formula	space group	case	functional	remark	result	expt.
orthorhombic NdFeO<sub>3</sub> (001) surface	-	terminated by 2 O over O, from the bulk band edges	r2SCAN+U	4f levels left out	surface ionization energy 5.85 eV	-
MgLa3Y2	P4/mmm	-	GGA-PBEsol	-	minimum optical phonon frequency ω<sub>min</sub> at the Γ point (imaginary modes negative) 50.53 cm^-1	-
SnV<sub>2</sub>O<sub>6</sub> (tin vanadium oxide)	P-31m, no. 162	-	r²SCAN	has imaginary modes	most negative phonon frequency -445 cm^-1	-
X1-Er<sub>2</sub>SiO<sub>5</sub>	-	-	r²SCAN	4f levels left out	ΔE<sub>hull</sub> 14 meV atom⁻¹; mass density 7.57 g/cm^3	Er2SiO5 (C2/c): density = 6.8 g/cm³
Te<sub>5</sub>Se	I4/mmm, no. 139	-	r2SCAN+rVV10	-	ΔE<sub>f</sub> 0.10 eV atom⁻¹	-
MgPd<sub>5</sub>Sb (magnesium palladium antimonide)	P4/mmm, no. 123	-	r²SCAN	-	cell volume per atom 16.8 Å³ per atom	-
NaCuZrTe2S	C2/m	-	r²SCAN	-	cell volume per atom 24.5 Å³ per atom	-
AlB2-type CrB<sub>2</sub>	P6/mmm, no. 191	[1-100], [11-20] shear strain component = +0.75%	GGA-PBEsol	without LO-TO splitting	maximum zone-center phonon frequency (no LO-TO splitting) 953 cm^-1	-